DFT results

## Co3La4O10 in Fmm2, orthorhombic
r2SCAN+U results
remark: metallic, and in good metals electrons carry most of the heat
B/G: 1.99
longitudinal wave speed cL: 6.39 km s⁻¹
vt: 3.50 km s⁻¹
average sound velocity: 3.91 km s⁻¹
Debye temperature θD: 505 K
minimum phonon thermal conductivity: 1.4 W/m-K

## Al3ZnSc2 in P63/mmc, hexagonal, Cu substituting for Zn (Cu_Zn), 1 in every 6 substituted
MACE-MPA-0 (machine-learned potential) results
substitution energy: -0.19 eV

## CaCuTiP3O12 in R3c, rhombohedral
r²SCAN results
density of states effective mass for electrons: 14 mₑ
effective density of states at the conduction band edge at 300 K: 1.3e+21 cm^-3
splitting between the lowest CB and the next like-spin CB: 0.00 eV
hole effective mass: 2.3 mₑ
density of states effective mass of holes: 2.5 mₑ
effective valence band density of states (300 K): 1e+20 cm^-3

## Rb2Hf3O6(O2) in P21/m
HSE06 results
calculated energy band gap: 4.85 eV

## BeSiP2 (010) surface in Pmc21, orthorhombic
r²SCAN results
surface IP: 5.40 eV

## MoWSe4 in P-6m2, hexagonal, electrons
HSE06 + SOC results
thermoelectric power (TEP) at 300 K with doping of 1e+18 per cubic centimetre: -561 μV K⁻¹
thermoelectric power (TEP) at 300 K with doping of 1e+19 per cubic centimetre: -366 μV K⁻¹
thermoelectric power (TEP) at 300 K with doping of 1e+20 per cubic centimetre: -192 μV K⁻¹
thermoelectric power (TEP) at 300 K with doping of 1e+21 per cubic centimetre: -70 μV K⁻¹

## crystalline V3ZrN4/HfO2, interfacial oxygen 7 nm⁻²
r2SCAN with HSE06 band edges results
remark: a learned potential made the glass; doubtful
Schottky barrier Φp: 2.876 eV

## As2TeSe2 in C2/m, monoclinic
r2SCAN+rVV10 and r2SCAN results
conduction-band Fröhlich electron–phonon coupling constant: 0.603
electron polaron binding energy: 10 meV
average ħω_LO: 17 meV

## RhNb15 in Pm-3m, cubic
r²SCAN results
closest Nb–Rh contact distance: 2.82 Å
first-neighbor distance r(Nb–Nb): 2.84 Å

## P63/mcm Zr5Al3C(10-10)/F-43m InP(110) contact
r2SCAN+rVV10 with HSE06 band edges results
remark: this method failed a lab check: a barrier's change between two metals on one substrate
Schottky barrier Φn: 0.0817 eV
Schottky barrier Φp: 1.30 eV

## AlNi2Tb2 in Immm, orthorhombic
r²SCAN results
TCR at 300 K: 0.35 % per K
volume resistivity at 77 K: 5.4 μΩ-cm
resistivity of a 8 nm nanowire along the most favorable of the three axes at 300 K: 27 μΩ-cm
current-weighted carrier mean free path ℓ (300 K): 5.2 nm
τ_Drude (300 K): 11 fs
Wiedemann–Franz electronic thermal conductivity at 300 K: 25 W/m-K

## Sn2Sb in R-3m, rhombohedral
r²SCAN results
net magnetization: 0.00 μ_B/atom

## Immm RbO(011)/P63/mmc BN(0001) interface
r2SCAN+rVV10 results
ideal work of separation: 0.240 J/m²
shortest interfacial contact distance: 3.24 Å
dipole-induced potential shift at the interface: -0.122 eV

## AgBiFe2O8 (111) surface in P1, triclinic, outermost layer O, subsurface FeO, from the bulk band edges
HSE06 results
surface EA: 5.51 eV

## RuMoNb6 (100) surface in I4/mmm, tetragonal, slab thickness = 4.5 Å
SevenNet-0 (machine-learned potential) results
γ_surf: 2.19 J/m²

## 4H-SiC, Sc–vacancy complex (Sc_Si–Vac_Si)
HSE06 results
remark: Sc_Si–v_Si(0) can rearrange into a lower defect; the host may rearrange around Sc_Si–v_Si(0); Sc_Si–v_Si can rearrange into a lower defect; shallow levels aren't counted
highest charge state in which the defect is stable: 0 e

## AgCu4Tb (111) surface in F-43m, cubic
r²SCAN results
energy of hydrogen adsorption with the regularized-restored SCAN (r²SCAN) functional: -0.586 eV
ΔE_ads(CO) at the r²SCAN level: -1.71 eV
difference in adsorption energy (H minus CO) at the r2SCAN level: 1.12 eV

## PdNiCo8 in P4/m, tetragonal, u: 7.0, double counting: fixed, bands: pbesol, kelvin: 600
PBEsol+DMFT at 600 K with U = 7 eV and a fixed double counting results
magnetic-ion PDOS normalized to the total DOS at the poorer DMFT gap edge (0 when the gap is absent or determined by a wide band): 0.00 %

## CdGa4P4S in R3m, holes
HSE06 + SOC results
thermoelectric power (TEP) at 300 K with doping of 1e+18 per cubic centimetre: 469 μV K⁻¹
thermoelectric power (TEP) at 300 K with doping of 1e+19 per cubic centimetre: 280 μV K⁻¹
thermoelectric power (TEP) at 300 K with doping of 1e+20 per cubic centimetre: 126 μV K⁻¹
thermoelectric power (TEP) at 300 K with doping of 1e+21 per cubic centimetre: 38 μV K⁻¹

## In2Te3 in I41md, tetragonal, Sb substituting for Te (Sb_Te), at (0, 0.24, 0.23) on the 8b Wyckoff position
r2SCAN+rVV10 with HSE06 band edges results
unpaired-electron count n_unp at a net charge of +1: 0.00
unpaired-electron count n_unp at a net charge of 0: 1
unpaired-electron count n_unp at a net charge of -1: 0.00

## Sr2YFe3O8 in P4/mmm
r2SCAN+U results
1D u_rms(Sr) at 0 K: 0.041 Å
1D u_rms(Y) at 0 K: 0.036 Å
1D u_rms(Fe) at 0 K: 0.038 Å
1D u_rms(O) at 0 K: 0.059 Å

## Cu2ZnGeTe4 in I-42m
r2SCAN + SOC results
remark: The undoped crystal's own electrons and holes change the coefficient by 10 μV/K or more up to 10²⁰ per cm³ at 300 K, up to 10²⁰ at 600 K and up to 10²⁰ at 900 K, and the second set's often at heavier doping and lower temperature too. Those values, of which some even have their sign reversed, hang on the overlap, and on giving electrons and holes the same relaxation time. r2SCAN can close a real gap. HSE06 gives these bands a gap of 0.22 eV
ratio of a-axis electrical conductivity to relaxation time at 300 K without doping: 11 ×10¹⁸ per Ω m s
ratio of a-axis electrical conductivity to relaxation time at 600 K without doping: 13 ×10¹⁸ per Ω m s
ratio of a-axis electrical conductivity to relaxation time at 900 K without doping: 16 ×10¹⁸ per Ω m s
intrinsic electrical conductivity in the c direction divided by the relaxation time at 300 K: 9.0 ×10¹⁸ per Ω m s
intrinsic electrical conductivity in the c direction divided by the relaxation time at 600 K: 11 ×10¹⁸ per Ω m s
intrinsic electrical conductivity in the c direction divided by the relaxation time at 900 K: 13 ×10¹⁸ per Ω m s

## InTiVBr6 in C2
r2SCAN+U+rVV10 results
Vzz(In): -1.70 ×10²¹ V/m²
indium electric field gradient (EFG) asymmetry parameter: 0.11
magnitude of the In quadrupole coupling constant: 31.6 MHz
highest zero-field quadrupole resonance frequency of the In nuclei: 5.27 MHz
Vzz(Ti): 8.23 ×10²¹ V/m²
titanium electric field gradient (EFG) asymmetry parameter: 0.46

## Ni2Rh2O5 in R-3m
r2SCAN+U results
cell volume per atom: 10.3 Å³/atom

## Pnnm NiSb2(101) on Pa-3 PdSb2(100)
r2SCAN+rVV10 results
ideal work of separation: 1.63 J/m²
shortest interfacial contact distance: 2.54 Å
work function of NiSb2 minus that of PdSb2: 0.0125 eV

## PtCo2Tc in Cmcm, orthorhombic, double counting: fixed, bands: pbesol, kelvin: 600
PBEsol+DMFT at 600 K with a fixed double counting, paramagnetic results
paramagnetic DMFT band gap: 0.0 eV
mass enhancement m*/m from DFT+DMFT: 1.55
coefficient of the T-linear electronic heat capacity per formula unit in DMFT: 21.1 mJ/(mol K²)
max. long-lived local moment mz (DMFT, PM phase): 0.43 Bohr magnetons
largest single-axis instantaneous local moment from dynamical mean-field theory: 1.76 Bohr magnetons

## Bi2Rh3La2 in I213, cubic
r²SCAN results
closest Rh–Bi contact distance: 2.69 Å
closest La–Rh contact distance: 2.82 Å

## rock-salt ZrC (100) surface
the study of adsorption in HSE06 (starting from r2SCAN's structures) results
hybrid-DFT (HSE06) adsorption energy for *H: -0.75 eV
energy of adsorption of OH from the Heyd–Scuseria–Ernzerhof (HSE06) functional: 0.29 eV
HSE06-calculated ΔE_H* − ΔE_OH*: -1.04 eV

## GaInAg2Te4 in I-4, tetragonal, Te vacancy defect (Vac_Te)
DD-RSH-CAM results
(0/+2) charge transition level above the VBM: 0.34 eV
(0/+2) charge transition level below the CBM: 1.07 eV
acceptor ionization energy (-1/0): 0.89 eV
(-1/0) charge transition level below the CBM: 0.52 eV
(-2/-1) charge transition level above the VBM: 1.00 eV
(-2/-1) charge transition level below the CBM: 0.41 eV

## Bi2Na2RbCs3 in P3m1, trigonal
r2SCAN+rVV10 results
Vzz(Rb): -0.74 ×10²¹ V/m²
rubidium electric field gradient (EFG) asymmetry parameter: 0.00
magnitude of the Rb quadrupole coupling constant: 2.40 MHz
highest zero-field quadrupole resonance frequency of the Rb nuclei: 1.20 MHz

## miassite (Rh17S15)
r²SCAN results
stiffness matrix element C11: 291 GPa
stiffness matrix element C12: 115 GPa
stiffness matrix element C44: 71.1 GPa

## LaSbF8 in P21/m, monoclinic
r²SCAN results
me*: 1.10 mₑ